First-principles data

Within r²SCAN, Cs48CrAg15Te16 (I4mm) (remark: the magnetic order is undecided) is found to have a total spin moment per formula unit of 5.00 μB.

Within MS1, Mn5Au3 (P4/mmm) (remark: not the ground state) is found to have a total spin moment per formula unit of 18.88 μB.

Within r2SCAN+U, Li2Sr2MnO4F3 (P-421m) is found to have a total spin moment per formula unit of 0.00 μB.

Nb3Co3Ge2Si (P-62m) was studied in GGA-PBEsol (remark: another spin order may be lower), where its total spin moment per formula unit equals 1.51 μB.

CoAl2O4 spinel was studied in HSE06, where its total spin moment per formula unit equals 0.00 μB.

Within r²SCAN, Co2NiGa (P4/mmm) (remark: other calculations of this phase find no net moment) is found to have a total spin moment per formula unit of 3.33 μB.

Within r²SCAN, Sc2Mg3Ni2 (Cmmm) is found to have a total spin moment per formula unit of 0.00 μB.

Within r²SCAN, Ni2IrZn2 (C2/m) is found to have a total spin moment per formula unit of 0.00 μB.

KPt2Te3 (R-3m) was studied in r²SCAN, where its total spin moment per formula unit equals 0.00 μB.

Gd2B (R-3m) was studied in HSE06 (remark: another spin order may be lower), where its total spin moment per formula unit equals 16.16 μB.

Within r2SCAN+rVV10, Sc3Ni2 (R-3) is found to have a total spin moment per formula unit of 0.00 μB.

Within GGA-PBEsol, FeRh4AuGa2 (P4/mmm) (remark: another spin order may be lower) is found to have a total spin moment per formula unit of 4.51 μB.